Calculated properties

| formula | symmetry | method | remark | result |
|---|---|---|---|---|
| orthorhombic Th2BeAlSi2 | Imm2 | r2SCAN meta-GGA | - | cell volume 244.3 Å³; number of formula units Z 2 |
| orthorhombic Ti8FeSi2 | Immm | r2SCAN meta-GGA | - | volume of the conventional unit cell (Z = 2) 339.9 Å³ |
| tetragonal MgIn2Se4 (magnesium indium selenide) | I-42m | WC | - | unit-cell volume (Z = 2) 386.4 Å³ |
| monoclinic BaGa2O4 (barium gallate) | P2_1 | DFT (PBEsol) | - | unit cell volume (28 atoms) 436.2 Å³ |
| tetragonal LaPtGaN | P4/nmm | BEEF-vdW | - | unit cell volume (Z = 2) 145.5 Å³ |
| HfSnSiGeO8 | I-4 | r2SCAN meta-GGA | - | cell volume (24 atoms) 240.0 Å³ |
| Th3Pd5-type Y3Si5 | - | DFT (PBE) | - | volume of the unit cell (Z = 1) 157.3 Å³; volume per atom 19.66 Å³ |
| trigonal Pt2NiCuAl6 | P3m1 | EAM (force field) | - | cell volume 158.4 Å³; number of formula units Z 1; volume per atom 15.84 Å³ |
| Al6As5Sb | P-4m2 | PET-OMat-S (machine-learned potential) | - | cell volume V (12 atoms) 295.1 Å³ |
| hexagonal MgAu5 | P-62m | DFT (PBEsol) | - | volume of the conventional unit cell 101.7 Å³; number of formula units Z 1 |
| monoclinic CaMg2Al2N4 | Cm | PET-OMAD-S (machine-learned potential) | - | cell volume (Z = 2) 215.4 Å³ |
| monoclinic Cs2Cd2SSe2 | C2/m | SevenNet-0+D3(BJ) (machine-learned potential) | - | unit cell volume (Z = 2) 467.5 Å³ |
| cubic ordered CsGe0.5Si0.5 | P23 | r2SCAN meta-GGA | - | volume of the unit cell 2564 Å³; number of atoms in the cell 64 |
| monoclinic CoAuSn4 | C2/m | rev-vdW-DF2 | - | volume of the unit cell 266.8 Å³; number of formula units Z 2 |
| orthorhombic NbV2Pb6 | C222 | DFT (PBEsol) | - | cell volume V (Z = 2) 401.3 Å³ |
| Ca2HfSnO6 | P21/c | DFT-LDA | - | volume of the conventional unit cell (20 atoms) 242.1 Å³; volume per atom 12.11 Å³ |
| monoclinic SnGeSSe3 | Pm | rev-vdW-DF2 | - | unit-cell volume 142.3 Å³; number of atoms in the cell 6; volume per atom 23.71 Å³ |
| Ag2Cr2O7 | P-1 | r2SCAN meta-GGA | - | unit-cell volume (Z = 2) 291.9 Å³; volume per atom 13.27 Å³ |
| cubic MgCuP | F-43m | r2SCAN meta-GGA | - | cell volume V (Z = 4) 194.9 Å³ |
| Na6CdBr8 | Fm-3m | PET-OMAD-S (machine-learned potential) | - | unit-cell volume 1663 Å³; number of atoms in the cell 60 |
| Sc2SnSb | Cmcm | r2SCAN meta-GGA | - | unit-cell volume 394.7 Å³; number of atoms in the cell 16 |
| Ba2ZrPbO6 | Fm-3m | r²SCAN+rVV10 | - | conventional cell volume 604.5 Å³; number of formula units Z 4 |
| orthorhombic KV2H7 | Amm2 | r2SCAN meta-GGA | - | cell volume 211.6 Å³; number of formula units Z 2; volume per atom 10.58 Å³ |
| tetragonal Pb2NiO3F | P4/nmm | HSE06 hybrid DFT | - | unit-cell volume 196.3 Å³; number of formula units Z 2 |
| YRh2AlGe | P4/nmm | SevenNet-0 (machine-learned potential) | - | unit cell volume 178.7 Å³; number of formula units Z 2 |
| LaNiSi3 | I4mm | r2SCAN meta-GGA | - | volume of the conventional unit cell (Z = 2) 169.5 Å³ |
| rhombohedral Sc4RhCo2Zn | R-3m | r2SCAN meta-GGA | doubtful: a missing or small moment may come from starting with too little spin, or none | cell volume (hexagonal axes, 24 atoms) 387.9 Å³; volume per atom 16.16 Å³ |
| orthorhombic C4H9NO3 | P2_12_12_1 | r²SCAN+rVV10 | - | unit cell volume (Z = 4) 537.2 Å³ |
| monoclinic NaAlTe2 | C2/c | r²SCAN+rVV10 | - | unit-cell volume (Z = 4) 479.2 Å³ |
| rhombohedral Mg3Ag4 | R-3 | r2SCAN meta-GGA | - | unit cell volume (hexagonal axes, 42 atoms) 749.7 Å³ |
| LaInF6 | Fm-3m | SevenNet-l3i5 (machine-learned potential) | - | conventional cell volume 697.9 Å³; number of atoms in the cell 32 |
| orthorhombic PtTiCu2 | Cmmm | EAM (force field) | doubtful: it relaxed to a cell whose proportions differ from the given one's by over 8% | unit cell volume 107.6 Å³; number of formula units Z 2; volume per atom 13.45 Å³ |